ScZr2InN (space group P4/mmm) / r²SCAN / energy above the convex hull: 63 meV per atom / energy of cohesion: 5.59 eV atom⁻¹ / density of states at the Fermi level: 0.59 per eV per atom / bare linear specific-heat coefficient γb: 6.90 mJ/(mol K²) / ρ: 6.55 g/cc
AgMnIn4S8 (space group R3m) / r²SCAN / energy above the convex hull: 23 meV per atom / energy of cohesion: 3.54 eV atom⁻¹ / density of states at the Fermi level: 0.20 per eV per atom / bare linear specific-heat coefficient γb: 6.6 mJ/(mol K²) / ρ: 4.69 g/cc
rhombohedral Mn3FeP6O24 (space group R3, no. 146) / r²SCAN+U / energy above the convex hull: 103 meV per atom / density of states at the Fermi level: 0.37 per eV per atom / bare linear specific-heat coefficient γb: 29.9 mJ/(mol K²) / ρ: 3.23 g/cc
monoclinic Ga2Pd8Si (space group C2/m, no. 12) / r²SCAN / energy above the convex hull: 36 meV per atom / energy of cohesion: 4.47 eV atom⁻¹ / density of states at the Fermi level: 0.32 per eV per atom / bare linear specific-heat coefficient γb: 8.4 mJ/(mol K²) / ρ: 10.32 g/cc
orthorhombic CuRhYb (space group Imma, no. 74) / r²SCAN / energy above the convex hull: 0.0 meV per atom / energy of cohesion: 4.29 eV atom⁻¹ / density of states at the Fermi level: 1.63 per eV per atom / bare linear specific-heat coefficient γb: 11.49 mJ/(mol K²) / ρ: 11.33 g/cc / formation enthalpy with spin-orbit coupling: -0.528 eV atom⁻¹
CaMg11Pd (space group C2/m) / r²SCAN / energy above the convex hull: 25 meV per atom / energy of cohesion: 2.06 eV atom⁻¹ / density of states at the Fermi level: 0.54 per eV per atom / bare linear specific-heat coefficient γb: 16.5 mJ/(mol K²) / ρ: 2.32 g/cc
monoclinic Ga5Ag2Mg12 (space group C2/m, no. 12) / r²SCAN / energy above the convex hull: 78 meV per atom / energy of cohesion: 2.22 eV atom⁻¹ / density of states at the Fermi level: 0.31 per eV per atom / bare linear specific-heat coefficient γb: 13.7 mJ/(mol K²) / ρ: 3.71 g/cc
tetragonal Zn2Ag4La (space group I4/mmm, no. 139) / r²SCAN / energy above the convex hull: 27 meV per atom / energy of cohesion: 2.82 eV atom⁻¹ / density of states at the Fermi level: 0.47 per eV per atom / bare linear specific-heat coefficient γb: 7.77 mJ/(mol K²) / ρ: 8.73 g/cc
tetragonal Au4MgY2Si3 (space group P-4m2, no. 115) / r²SCAN / energy above the convex hull: 52 meV per atom / energy of cohesion: 4.42 eV atom⁻¹ / density of states at the Fermi level: 0.29 per eV per atom / bare linear specific-heat coefficient γb: 6.9 mJ/(mol K²) / ρ: 9.39 g/cc / formation enthalpy with spin-orbit coupling: -0.691 eV atom⁻¹
cubic Co4La3Si4 (space group I-43m, no. 217) / r²SCAN / energy above the convex hull: 45 meV per atom / energy of cohesion: 5.09 eV atom⁻¹ / density of states at the Fermi level: 0.42 per eV per atom / bare linear specific-heat coefficient γb: 10.9 mJ/(mol K²) / ρ: 6.50 g/cc
orthorhombic Sn3Ru2Sr (space group Cmcm, no. 63) / r²SCAN / energy above the convex hull: 97 meV per atom / energy of cohesion: 4.28 eV atom⁻¹ / density of states at the Fermi level: 0.56 per eV per atom / bare linear specific-heat coefficient γb: 7.86 mJ/(mol K²) / ρ: 8.00 g/cc / formation enthalpy with spin-orbit coupling: -0.255 eV atom⁻¹
tetragonal Zn4CuPt3Sr2 (space group P-4m2, no. 115) / r²SCAN / energy above the convex hull: 25 meV per atom / energy of cohesion: 3.66 eV atom⁻¹ / density of states at the Fermi level: 0.35 per eV per atom / bare linear specific-heat coefficient γb: 8.2 mJ/(mol K²) / ρ: 9.35 g/cc / formation enthalpy with spin-orbit coupling: -0.595 eV atom⁻¹
Sr3Co2Ni4P6 (space group Immm) / r²SCAN / energy above the convex hull: 10 meV per atom / energy of cohesion: 4.44 eV atom⁻¹ / density of states at the Fermi level: 0.60 per eV per atom / bare linear specific-heat coefficient γb: 21.1 mJ/(mol K²) / ρ: 5.30 g/cc
tetragonal Zr2YbH7 (space group I4mm, no. 107) / r²SCAN / energy above the convex hull: 0.0 meV per atom / energy of cohesion: 3.61 eV atom⁻¹ / density of states at the Fermi level: 0.10 per eV per atom / bare linear specific-heat coefficient γb: 2.3 mJ/(mol K²) / ρ: 6.77 g/cc / formation enthalpy with spin-orbit coupling: -0.639 eV atom⁻¹
tetragonal Al4Zn3CuY2 (space group P-4m2, no. 115) / r²SCAN / energy above the convex hull: 41 meV per atom / energy of cohesion: 3.53 eV atom⁻¹ / density of states at the Fermi level: 0.32 per eV per atom / bare linear specific-heat coefficient γb: 7.4 mJ/(mol K²) / ρ: 5.04 g/cc
orthorhombic Mn3YBa2O7 (space group Pmmm, no. 47) / r²SCAN+U / energy above the convex hull: 32 meV per atom / density of states at the Fermi level: 0.10 per eV per atom / bare linear specific-heat coefficient γb: 3.1 mJ/(mol K²) / ρ: 5.88 g/cc
Sc2Ni9Cu (space group P4/mmm) / r²SCAN / energy above the convex hull: 67 meV per atom / energy of cohesion: 4.69 eV atom⁻¹ / density of states at the Fermi level: 0.84 per eV per atom / bare linear specific-heat coefficient γb: 23.8 mJ/(mol K²) / ρ: 7.97 g/cc
triclinic Ca12Sr2Ba5 (space group P-1, no. 2) / r²SCAN / energy above the convex hull: 56 meV per atom / energy of cohesion: 1.99 eV atom⁻¹ / density of states at the Fermi level: 0.75 per eV per atom / bare linear specific-heat coefficient γb: 33.6 mJ/(mol K²) / ρ: 2.31 g/cc
orthorhombic CuRu5Sc6 (space group Immm, no. 71) / r²SCAN / energy above the convex hull: 0.0 meV per atom / energy of cohesion: 5.53 eV atom⁻¹ / density of states at the Fermi level: 0.55 per eV per atom / bare linear specific-heat coefficient γb: 15.5 mJ/(mol K²) / ρ: 7.10 g/cc
Sc4IrIn3 (space group P4/mmm) / r²SCAN / energy above the convex hull: 5 meV per atom / energy of cohesion: 4.50 eV atom⁻¹ / density of states at the Fermi level: 0.46 per eV per atom / bare linear specific-heat coefficient γb: 8.64 mJ/(mol K²) / ρ: 7.12 g/cc / formation enthalpy with spin-orbit coupling: -0.693 eV atom⁻¹
monoclinic Zn4AuPd (space group C2/m, no. 12) / r²SCAN / energy above the convex hull: 31 meV per atom / energy of cohesion: 2.53 eV atom⁻¹ / density of states at the Fermi level: 0.25 per eV per atom / bare linear specific-heat coefficient γb: 3.60 mJ/(mol K²) / ρ: 10.77 g/cc / formation enthalpy with spin-orbit coupling: -0.301 eV atom⁻¹
monoclinic Ga3Ti2Sc4N3 (space group C2/c, no. 15) / r²SCAN / energy above the convex hull: 46 meV per atom / energy of cohesion: 5.38 eV atom⁻¹ / density of states at the Fermi level: 0.47 per eV per atom / bare linear specific-heat coefficient γb: 13.3 mJ/(mol K²) / ρ: 4.97 g/cc
Mn4Pt15Sn (space group P4/mmm) / r²SCAN / energy above the convex hull: 6 meV per atom / energy of cohesion: 5.55 eV atom⁻¹ / density of states at the Fermi level: 0.69 per eV per atom / bare linear specific-heat coefficient γb: 32.4 mJ/(mol K²) / ρ: 17.8 g/cc / formation enthalpy with spin-orbit coupling: -0.459 eV atom⁻¹
Ti6CS2 (space group C2/m) / r²SCAN / energy above the convex hull: 10 meV per atom / energy of cohesion: 5.68 eV atom⁻¹ / density of states at the Fermi level: 0.62 per eV per atom / bare linear specific-heat coefficient γb: 13.23 mJ/(mol K²) / ρ: 4.86 g/cc
monoclinic Ga2Au2Pd (space group C2/m, no. 12) / r²SCAN / energy above the convex hull: 103 meV per atom / energy of cohesion: 3.58 eV atom⁻¹ / density of states at the Fermi level: 0.23 per eV per atom / bare linear specific-heat coefficient γb: 2.75 mJ/(mol K²) / ρ: 13.09 g/cc / formation enthalpy with spin-orbit coupling: -0.260 eV atom⁻¹
cubic InPtPdTi (space group F-43m, no. 216) / r²SCAN / energy above the convex hull: 70 meV per atom / energy of cohesion: 4.93 eV atom⁻¹ / density of states at the Fermi level: 0.78 per eV per atom / bare linear specific-heat coefficient γb: 7.32 mJ/(mol K²) / ρ: 11.69 g/cc / formation enthalpy with spin-orbit coupling: -0.709 eV atom⁻¹
Sc7Ir2Se2 (space group Imm2) / r²SCAN / energy above the convex hull: 0.0 meV per atom / energy of cohesion: 5.48 eV atom⁻¹ / density of states at the Fermi level: 0.51 per eV per atom / bare linear specific-heat coefficient γb: 13.3 mJ/(mol K²) / ρ: 6.37 g/cc / formation enthalpy with spin-orbit coupling: -1.161 eV atom⁻¹
Ca6Pd2AuN (space group P21/c) / r²SCAN / energy above the convex hull: 81 meV per atom / energy of cohesion: 3.56 eV atom⁻¹ / density of states at the Fermi level: 0.44 per eV per atom / bare linear specific-heat coefficient γb: 10.5 mJ/(mol K²) / ρ: 4.42 g/cc / formation enthalpy with spin-orbit coupling: -0.670 eV atom⁻¹
rock-salt LaTe (space group Fm-3m) / r²SCAN+rVV10 / energy above the convex hull: 0.0 meV per atom / energy of cohesion: 5.21 eV atom⁻¹ / density of states at the Fermi level: 0.69 per eV per atom / bare linear specific-heat coefficient γb: 3.28 mJ/(mol K²) / ρ: 6.56 g/cc / formation enthalpy with spin-orbit coupling: -1.836 eV atom⁻¹ [experiment: Sommerfeld coefficient = 5.24 mJ/(mol K²) (NaCl type, separated from specific heat at medium temperatures), density = 6.68 g/cm³ (cubic, theoretical density), formation enthalpy = -279.2 kJ/mol, or -1.447 eV/atom (298 K, Knudsen effusion mass spectrometry)]
CuGaTe2 (space group P3m1) / r²SCAN+rVV10 / energy above the convex hull: 76 meV per atom / energy of cohesion: 3.29 eV atom⁻¹ / density of states at the Fermi level: 0.18 per eV per atom / bare linear specific-heat coefficient γb: 1.68 mJ/(mol K²) / ρ: 5.95 g/cc / formation enthalpy with spin-orbit coupling: -0.237 eV atom⁻¹ [experiment: CuGaTe2 (I-42d): cohesive energy = 3.239 eV per atom (heat of atomization), formation enthalpy = -168.2 kJ/mol; CuGaTe2 (chalcopyrite, I-42d): density = 5.95 g/cm³ (298 K)]
orthorhombic GaRu2La2 (space group Cmce, no. 64) / r²SCAN / energy above the convex hull: 14 meV per atom / energy of cohesion: 5.12 eV atom⁻¹ / density of states at the Fermi level: 0.59 per eV per atom / bare linear specific-heat coefficient γb: 7.00 mJ/(mol K²) / ρ: 8.31 g/cc
CsGdCu2P2 (space group P-3m1) / r²SCAN / energy above the convex hull: 0.0 meV per atom / energy of cohesion: 4.03 eV atom⁻¹ / density of states at the Fermi level: 0.11 per eV per atom / bare linear specific-heat coefficient γb: 1.62 mJ/(mol K²) / ρ: 5.99 g/cc